Simulation summary

| compound | space group | theory | result |
|---|---|---|---|
| Zn$_{2}$AuMg$_{3}$ | P4/mmm | r2SCAN+D3(BJ)+SOC | cell volume (Z = 1) 101.5 Å³ |
| Al$_{6}$TiTa | Cmmm | DFT (LDA) | cell volume 243.4 Å³; number of formula units Z 2 |
| TaLuN$_{2}$ | P6$_{3}$/mmc | DFT-r2SCAN | cell volume (Z = 2) 92.37 Å³ |
| SiSn | I-4 | GFN1-xTB (tight binding) | cell volume 535.3 Å³; number of formula units Z 10 |
| TaNbN$_{2}$ | Pmm2 | DFT-r2SCAN | cell volume (4 atoms) 43.37 Å³; volume per atom 10.84 Å³ |
| HfFeF$_{6}$ | R-3m | PET-OMat-S (machine-learned potential) | cell volume (hexagonal axes, Z = 3) 411.0 Å³ |
| InScN$_{2}$ | Pmc2$_{1}$ | PET-OMAD-S (machine-learned potential) | cell volume 118.3 Å³; number of atoms in the cell 8; volume per atom 14.79 Å³ |
| Pb$_{2}$TlLiCl$_{6}$ | R3 | r2SCAN+rVV10 | cell volume (hexagonal axes) 873.9 Å³; number of atoms in the cell 30 |
| TaY$_{3}$O$_{7}$ | C222$_{1}$ | DFT-PBEsol | cell volume (44 atoms) 576.5 Å³ |
| Ga$_{2}$Al$_{2}$SrBaO$_{8}$ | P-3 | DFT-PBEsol | cell volume 195.4 Å³; number of atoms in the cell 14; volume per atom 13.96 Å³ |
| cubic hafnium(IV) oxide | - | rSCAN | cell volume (Z = 4) 128.8 Å³; volume per atom 10.74 Å³ |
| SnNbCa | I4/mmm | DFT-PBEsol | cell volume 287.5 Å³; number of formula units Z 4 |